DFT results

Within PET-MAD-S 1.6 (machine-learned potential), tetragonal WMoO6 [P4/nmm, no. 129] is found to have a cell volume of 225.4 Å³ and a number of formula units Z of 2.
Within r2SCAN, rhombohedral NaBeAsO4 [R3, no. 146] is found to have a unit cell volume (hexagonal axes, Z = 18) of 1520 Å³.
Within LDA, hexagonal LiSe [P63/mmc, no. 194] is found to have a unit cell volume of 144.3 Å³ and a number of atoms in the cell of 8.
tetragonal Cu2AlGaS4 [I-4, no. 82] was studied in PBEsol, where its conventional cell volume (16 atoms) equals 290.5 Å³ and its volume per atom equals 18.16 Å³.
Within r2SCAN, Mg2NCl [P3m1] is found to have a cell volume of 171.1 Å³ and a number of atoms in the cell of 12.
C15 Mg2La [Fd-3m, no. 227] was studied in r2SCAN, where its volume of the conventional unit cell equals 677.0 Å³ and its number of formula units Z equals 8.
monoclinic Ba2NiPdO5 [C2/m, no. 12] was studied in r2SCAN+U, where its unit cell volume (Z = 16) equals 2089 Å³.
tetragonal LiMnNbO4 [P4322, no. 95] was studied in PBEsol (remark: not the ground state), where its unit cell volume (28 atoms) equals 315.9 Å³ and its volume per atom equals 11.28 Å³.
Within HSE06+D3, hexagonal molybdenum sulfoselenide [P63mc, no. 186] is found to have a unit cell volume of 106.0 Å³, a number of formula units Z of 2 and a volume per atom of 17.66 Å³.
L10 PtMn was studied in MACE-MPA-0 (machine-learned potential) (remark: doubtful: it relaxed to a cell whose proportions differ from the given one's by over 8%), where its cell volume equals 30.02 Å³, its number of atoms in the cell equals 2 and its volume per atom equals 15.01 Å³.
Within r2SCAN+rVV10, rock-salt germanium(II) selenide is found to have a cell volume V (8 atoms) of 173.6 Å³.
triclinic C14H18N2O3S [P-1, no. 2] was studied in r2SCAN+rVV10, where its cell volume equals 710.6 Å³ and its number of atoms in the cell equals 76.
orthorhombic Ca3RhBi3 [Immm, no. 71] was studied in r2SCAN, where its unit-cell volume equals 1628 Å³, its number of atoms in the cell equals 56 and its volume per atom equals 29.07 Å³.
Within PBEsol, monoclinic Ta2Ru2PtCo3 [C2/m, no. 12] is found to have a unit cell volume (16 atoms) of 212.0 Å³ and a volume per atom of 13.25 Å³.
Ti2Au2AlGa3 [Fmmm] was studied in r2SCAN, where its unit-cell volume equals 506.7 Å³, its number of formula units Z equals 4 and its volume per atom equals 15.83 Å³.
BaCa2Mg [P4mm] was studied in HSE06, where its unit cell volume equals 172.9 Å³ and its number of atoms in the cell equals 4.
Within LDA, cubic MgZrIrCo [F-43m, no. 216] is found to have a unit cell volume (16 atoms) of 238.3 Å³.
tetragonal HfAu2 [I4/mmm, no. 139] was studied in OFR2, where its volume of the conventional unit cell (6 atoms) equals 107.9 Å³ and its volume per atom equals 17.99 Å³.
Within PBE, rhombohedral Ca2NiZn6 [R-3m, no. 166] is found to have a conventional cell volume (hexagonal axes, 54 atoms) of 967.1 Å³.
hexagonal hafnium monosilicide [P63/mmc, no. 194] was studied in PBEsol, where its unit cell volume (4 atoms) equals 77.87 Å³ and its volume per atom equals 19.47 Å³.
Within PBEsol, triclinic Ag2InGaBr4I4 [P1, no. 1] is found to have a unit cell volume of 440.7 Å³ and a number of atoms in the cell of 12.
orthorhombic CsMgAuSe2 [Cmme, no. 67] was studied in HSEsol, where its unit cell volume equals 583.0 Å³ and its number of formula units Z equals 4.
Within r2SCAN, tetragonal Zn4P2BrCl [I-42m, no. 121] is found to have a volume of the conventional unit cell of 359.0 Å³ and a number of formula units Z of 2.
Pt8ZnCd5Al2 [Amm2] was studied in PBEsol, where its conventional cell volume equals 504.2 Å³ and its number of formula units Z equals 2.
Within r2SCAN+rVV10, cubic KSrMnTaO6 [F-43m, no. 216] is found to have a unit cell volume of 465.6 Å³ and a number of atoms in the cell of 40.
Within rev-vdW-DF2, rhombohedral Sc2SSe2 [R3m, no. 160] is found to have a cell volume (hexagonal axes, 15 atoms) of 345.9 Å³.
Within rev-vdW-DF2, germanium is found to have a unit cell volume of 191.5 Å³ and a number of atoms in the cell of 8.
Within r2SCAN, rhombohedral BaLaScTcO6 [R3, no. 146] is found to have a unit-cell volume (hexagonal axes) of 400.2 Å³ and a number of formula units Z of 3.
orthorhombic Zr5Al [Cmmm, no. 65] was studied in r2SCAN+rVV10, where its unit cell volume (Z = 2) equals 259.6 Å³ and its volume per atom equals 21.63 Å³.
tetragonal MgCdGe2P4 [I-4, no. 82] was studied in HSE06, where its unit cell volume equals 355.7 Å³ and its number of formula units Z equals 2.
Within MS1, monoclinic Mg2Nb2Se7 [C2/m, no. 12] is found to have a volume of the conventional unit cell (22 atoms) of 634.3 Å³ and a volume per atom of 28.83 Å³.
Within r2SCAN+rVV10, tetragonal Li5CaEuBi3 [I4mm, no. 107] is found to have a cell volume of 470.4 Å³ and a number of formula units Z of 2.